Computed values

According to r²SCAN+U, the (0 1 0) surface of Fe3O12P3Sr [No. 74] (terminated by a half layer of O, with a half layer of SrPO2, a half layer of O and FeO2 beneath, from the bulk band edges) has a surface ionization potential (IP) of 6.16 eV. At the LDA level, MgAsO3 [R-3] (remark: doubtful: it includes the strain energy of another functional's geometry) shows a heat of formation of -2.07 eV atom⁻¹. At the r²SCAN+D3(BJ) level, K4H2ClBr [P2/m] (at 6 GPa) shows a calculated bandgap of 4.73 eV. According to HSE06+SOC, hole carriers in O11Te4Y2 [No. 15] has a max. power factor/τ (T = 300 K) of 8.4 ×10¹⁰ W/(m K² s), a max. power factor/τ (T = 600 K) of 11 ×10¹⁰ W/(m K² s) and a max. power factor/τ (T = 900 K) of 13 ×10¹⁰ W/(m K² s). According to r²SCAN+U, F6InTi [No. 2] (at 300 K) has a volumetric heat capacity at constant volume of 2.48 MJ/(m³ K). At the r²SCAN level, CsLaS2 [No. 194] (on the lattice of CsTbS2) (remark: without LO-TO splitting) shows a highest phonon wavenumber at q = 0 (without LO–TO splitting) of 305 cm-1. At the r²SCAN level, La2NiSb4 [No. 115] shows a ħω_p,a of 4.3 eV and a c-axis plasma frequency of 1.1 eV. According to r²SCAN, Zr4Cu3 [I4/mmm] has an atomic volume of 18.2 A^3/atom.